First-principles data

When AlZnY in P6_3/mmc is calculated with GGA-PBEsol, the volume is 20.0 Å³/atom.